Simulation summary

[r2SCAN with independent particles and HSE06's gap, at 795 nm] AgThNTe (P4/nmm, no. 129), gap: HSE06, wavelength: 795, thickness: 500: refractive index at 795 nm, if that lies below the direct gap = 3.20, birefringence at 795 nm, if that lies below the direct gap = 0.095